Within DFT (r2SCAN), La3Ir2In4 (space group P-6) is found to have an In 5s orbital occupancy per atom of 1.1, a band center ε_5s − EF of occupied In states of -5.61 eV, an In 5p orbital occupancy per atom of 2.0 and a band center ε_5p − EF of occupied In states of -2.34 eV.
Within r2SCAN+rVV10, BaSrMg2Bi4 (space group I4mm) is found to have a Ba 5p orbital occupancy per atom of 6.0, a band center ε_5p − EF of occupied Ba states of -13.85 eV, a Bi 6s orbital occupancy per atom of 1.8, a band center ε_6s − EF of occupied Bi states of -10.64 eV, a Bi 6p orbital occupancy per atom of 4.3 and a band center ε_6p − EF of occupied Bi states of -2.12 eV.
Within DFT (r2SCAN), La2RhPdP2 (space group P-6m2) is found to have a La 5d orbital occupancy per atom of 2.0, a band center ε_5d − EF of occupied La states of -2.73 eV, a La 4f orbital occupancy per atom of 0.2, a band center ε_4f − EF of occupied La states of -1.80 eV, a Rh 4d orbital occupancy per atom of 8.4 and a band center ε_4d − EF of occupied Rh states of -2.34 eV.
RaLaAgTe3 (space group Cmcm) was studied in r2SCAN+rVV10, where its Ag 4d orbital occupancy per atom equals 9.9, its silver 4d band centre (filled states only, valence band top at zero) equals -3.98 eV, its La 5d orbital occupancy per atom equals 1.9, its La 4f orbital occupancy per atom equals 0.2, its lanthanum 4f band centre (filled states only, valence band top at zero) equals -1.02 eV and its Te 5s orbital occupancy per atom equals 1.8.
Y3AgS (space group Pnma) was studied in r2SCAN+rVV10, where its Y 4d orbital occupancy per atom equals 2.1, its band center ε_4d − EF of occupied Y states equals -1.96 eV, its Ag 4d orbital occupancy per atom equals 9.7, its band center ε_4d − EF of occupied Ag states equals -5.23 eV, its S 3p orbital occupancy per atom equals 4.6 and its band center ε_3p − EF of occupied S states equals -5.18 eV.
Within r2SCAN+U, MgVAs2O7 (space group P21/c) is found to have an O 2p orbital occupancy per atom of 5.0 and an oxygen 2p band centre (filled states only, valence band top at zero) of -3.81 eV.
Zr6AgBi2 (space group P-62m) was studied in DFT (r2SCAN), where its Bi 6p orbital occupancy per atom equals 3.6 and its band center ε_6p − EF of occupied Bi states equals -3.50 eV.
Ba3GeSe5 (space group Pnma) was studied in r2SCAN+rVV10, where its Ba 5p orbital occupancy per atom equals 6.0, its barium 5p band centre (filled states only, valence band top at zero) equals -12.67 eV, its Ge 4s orbital occupancy per atom equals 1.2, its germanium 4s band centre (filled states only, valence band top at zero) equals -10.07 eV, its Ge 4p orbital occupancy per atom equals 2.4 and its Se 4p orbital occupancy per atom equals 5.0.
Ti3NbSn2 (space group Cmmm) was studied in DFT (r2SCAN), where its Ti 3d orbital occupancy per atom equals 2.9, its band center ε_3d − EF of occupied Ti states equals -1.50 eV, its Nb 4d orbital occupancy per atom equals 4.5, its band center ε_4d − EF of occupied Nb states equals -1.56 eV, its Sn 5s orbital occupancy per atom equals 1.3 and its band center ε_5s − EF of occupied Sn states equals -8.26 eV.
Within r2SCAN+rVV10, C12H16AgClN4O6 (space group P-42_1c) is found to have a N 2p orbital occupancy per atom of 3.6, a nitrogen 2p band centre (filled states only, valence band top at zero) of -3.52 eV, a H 1s orbital occupancy per atom of 0.7, a hydrogen 1s band centre (filled states only, valence band top at zero) of -4.97 eV, a Cl 3p orbital occupancy per atom of 1.4 and a chlorine 3p band centre (filled states only, valence band top at zero) of -7.34 eV.
Nb5AlAs2 (space group I4/mcm) was studied in DFT (r2SCAN), where its Nb 4d orbital occupancy per atom equals 4.4, its band center ε_4d − EF of occupied Nb states equals -2.44 eV, its Al 3p orbital occupancy per atom equals 2.2, its band center ε_3p − EF of occupied Al states equals -3.20 eV, its As 4s orbital occupancy per atom equals 1.4 and its band center ε_4s − EF of occupied As states equals -12.37 eV.
Within r2SCAN+rVV10, C12H10Br2N2Zn (space group P-1) is found to have a N 2p orbital occupancy per atom of 3.6, a nitrogen 2p band centre (filled states only, valence band top at zero) of -4.82 eV, a H 1s orbital occupancy per atom of 0.7, a hydrogen 1s band centre (filled states only, valence band top at zero) of -5.69 eV, a Zn 3d orbital occupancy per atom of 10 and a zinc 3d band centre (filled states only, valence band top at zero) of -5.18 eV.
Sr4CrTa3O12 (space group Im-3m) was studied in r2SCAN+U, where its Cr 3d orbital occupancy per atom equals 4.2, its band center ε_3d − EF of occupied Cr states equals -4.80 eV, its Ta 5d orbital occupancy per atom equals 2.7, its band center ε_5d − EF of occupied Ta states equals -6.80 eV, its O 2p orbital occupancy per atom equals 5.1 and its band center ε_2p − EF of occupied O states equals -6.46 eV.
CsCdNpSe3 (space group Cmcm) was studied in r2SCAN+rVV10, where its Cs 5p orbital occupancy per atom equals 6.0, its cesium 5p band centre (filled states only, valence band top at zero) equals -9.24 eV, its Cd 4d orbital occupancy per atom equals 10, its cadmium 4d band centre (filled states only, valence band top at zero) equals -9.43 eV, its Np 6d orbital occupancy per atom equals 2.0 and its Np 5f orbital occupancy per atom equals 4.2.
Sr2Pt4CuSb3 (space group P-4m2) was studied in DFT (r2SCAN), where its Sb 5p orbital occupancy per atom equals 3.7 and its band center ε_5p − EF of occupied Sb states equals -3.95 eV.
Within DFT (r2SCAN), Zn4O(PO4)2 (space group P2_1) is found to have a Zn 3d orbital occupancy per atom of 9.9, a zinc 3d band centre (filled states only, valence band top at zero) of -4.45 eV, a P 3p orbital occupancy per atom of 1.0, a phosphorus 3p band centre (filled states only, valence band top at zero) of -5.81 eV, an O 2p orbital occupancy per atom of 5.2 and an oxygen 2p band centre (filled states only, valence band top at zero) of -3.47 eV.
Within r2SCAN+rVV10, Tl2CdSnTe4 (space group I-42m) is found to have a Tl 6s orbital occupancy per atom of 1.9, a thallium 6s band centre (filled states only, valence band top at zero) of -4.97 eV, a Tl 6p orbital occupancy per atom of 1.1, a Cd 4d orbital occupancy per atom of 10, a cadmium 4d band centre (filled states only, valence band top at zero) of -8.63 eV and a Sn 5s orbital occupancy per atom of 1.4.
Within DFT (r2SCAN), BaBi7Ti6O24 (space group P1) is found to have a Ti 3d orbital occupancy per atom of 2.0, a titanium 3d band centre (filled states only, valence band top at zero) of -3.24 eV, an O 2p orbital occupancy per atom of 4.9 and an oxygen 2p band centre (filled states only, valence band top at zero) of -2.58 eV.
Within r2SCAN+rVV10, CaLaAsS (space group R3m) is found to have a La 5d orbital occupancy per atom of 1.9, a La 4f orbital occupancy per atom of 0.2, a lanthanum 4f band centre (filled states only, valence band top at zero) of -1.12 eV, an As 4s orbital occupancy per atom of 1.6, an arsenic 4s band centre (filled states only, valence band top at zero) of -9.03 eV and an As 4p orbital occupancy per atom of 4.3.
Within DFT (r2SCAN), EuMg3SiN4 (space group I4_1/a) is found to have a Eu 5d orbital occupancy per atom of 1.1, a europium 5d band centre (filled states only, valence band top at zero) of -4.77 eV, a Eu 4f orbital occupancy per atom of 6.9, a europium 4f band centre (filled states only, valence band top at zero) of -0.20 eV, a Si 3p orbital occupancy per atom of 1.1 and a silicon 3p band centre (filled states only, valence band top at zero) of -6.26 eV.
Within r2SCAN+rVV10, K3GdP2S8 (space group P2_1) is found to have a S 3p orbital occupancy per atom of 4.7 and a sulfur 3p band centre (filled states only, valence band top at zero) of -2.22 eV.
Within DFT (r2SCAN), CoRuP (space group P4/nmm) is found to have a Co 3d orbital occupancy per atom of 7.9, a band center ε_3d − EF of occupied Co states of -2.54 eV, a Ru 4d orbital occupancy per atom of 7.2, a band center ε_4d − EF of occupied Ru states of -2.91 eV, a P 3p orbital occupancy per atom of 3.5 and a band center ε_3p − EF of occupied P states of -5.89 eV.
Within r2SCAN+U, TlNpO2(CO3) (space group P6_3/mmc) is found to have a Tl 6s orbital occupancy per atom of 1.9, a thallium 6s band centre (filled states only, valence band top at zero) of -3.43 eV, a Tl 6p orbital occupancy per atom of 0.4, a thallium 6p band centre (filled states only, valence band top at zero) of -4.01 eV, a Np 6d orbital occupancy per atom of 1.6 and a neptunium 6d band centre (filled states only, valence band top at zero) of -4.38 eV.
Ca2AgF6 (space group P-1) was studied in DFT (r2SCAN), where its Ag 4d orbital occupancy per atom equals 9.3, its silver 4d band centre (filled states only, valence band top at zero) equals -2.11 eV, its F 2p orbital occupancy per atom equals 5.7 and its fluorine 2p band centre (filled states only, valence band top at zero) equals -2.62 eV.